Calculations on Ba$_2$GaHg$_3$ [Pmm2] with HSE06 yield a frequency of the lowest Γ-point optical mode (negative values denote imaginary frequencies) of 44.25 1/cm.
With r2SCAN+rVV10, we obtain for the (10-1) surface of Ba2GaGeN [P21/m] a surface energy per unit area of 0.74 J/m^2.
With HSE06, we obtain for Mg2Ni2Ta2O9 [P-3c1] a calculated direct band gap of 5.09 eV and a calculated fundamental gap including spin–orbit effects of 5.03 eV.
With HSE06, we obtain for Al$_2$Br$_8$K [P$\bar{1}$] a calculated direct band gap of 1.65 eV.